[MACE-MPA-0 (machine-learned potential)] Ba2 Li3 Ni1 Si2 [P3m1, No. 156]: conventional cell volume (8 atoms) = 185.6 Å³
[DFT-PBEsol] Br6 In2 Na1 Y1 [R3, No. 146]: volume of the unit cell (hexagonal axes) = 1006 Å³, number of formula units Z = 3, volume per atom = 33.53 Å³
[rVV10] L12 ScRh3: unit cell volume = 61.92 Å³, number of atoms in the cell = 4
[DFT-r2SCAN] Al4 Ni1 Si2 Tb2 [I4/mmm, No. 139]: unit cell volume (Z = 2) = 322.7 Å³
[SCAN] cubic PbZrO3 [Pm-3m]: unit-cell volume (Z = 1) = 71.72 Å³, volume per atom = 14.34 Å³
[DFT-HSE06] Cs1 Lu1 Te2 [R-3m, No. 166]: unit cell volume (hexagonal axes, 12 atoms) = 462.0 Å³, volume per atom = 38.50 Å³
[HSEsol] Be2B2O5 [P21]: conventional cell volume (18 atoms) = 125.1 Å³
[DFT-PBEsol] Sc6IrCo5 [Cmmm]: unit-cell volume = 356.2 Å³, number of atoms in the cell = 24
[DFT-r2SCAN] Ge2 Ni6 Sc3 [Im-3m, No. 229]: volume of the unit cell = 615.6 Å³, number of formula units Z = 4
[SevenNet-l3i5 (machine-learned potential)] Sr2Cu3O4Br2 [I4/mmm]: cell volume = 419.6 Å³, number of atoms in the cell = 22
[r2SCAN+rVV10] O8 Re2 V1 [P-3m1, No. 164]: volume of the conventional unit cell (11 atoms) = 164.4 Å³
[DFT-r2SCAN] Heusler VNi2Al: volume of the unit cell = 189.9 Å³, number of formula units Z = 4
[DFT-HSE06] hexagonal gallium phosphide: cell volume = 81.61 Å³, number of formula units Z = 2, volume per atom = 20.40 Å³
[DFT-r2SCAN] Bi2 O7 Pb2 [Cc, No. 9]: volume of the conventional unit cell (Z = 4) = 693.4 Å³
[DFT-PBEsol] Al1 In1 O3 [R3c, No. 161]: unit cell volume (hexagonal axes) = 306.4 Å³, number of atoms in the cell = 30
[PET-OMAD-S (machine-learned potential)] Cu8 Mg1 [I4/mmm, No. 139]: cell volume = 215.4 Å³, number of atoms in the cell = 18
[DFT (LDA)] Al2 La1 O6 Y1 [Imm2, No. 44]: cell volume = 204.4 Å³, number of atoms in the cell = 20
[DFT (LDA)] tungsten disulfide [P6_3/mmc, No. 194]: volume of the unit cell (6 atoms) = 102.8 Å³, volume per atom = 17.14 Å³
[DFT-PBEsol] Al2 Ca2 Zn5 [P4/mmm, No. 123]: unit cell volume = 172.8 Å³, number of atoms in the cell = 9
[PBEsol+D3(BJ)] Ba2 S3 Sr1 [P-3m1, No. 164]: cell volume = 174.8 Å³, number of formula units Z = 1
[r2SCAN+rVV10] GaGe2Sb [Pmma]: cell volume V (8 atoms) = 205.6 Å³
[DFT (LDA)] Zn2Al2S5 [P-3m1]: cell volume V = 149.1 Å³, number of formula units Z = 1
[DFT-PBEsol] La2Bi [I4/mmm]: cell volume (Z = 4) = 392.4 Å³
[r2SCAN+rVV10] C10H18O7 [P2_1, No. 4]: volume of the conventional unit cell (70 atoms) = 567.7 Å³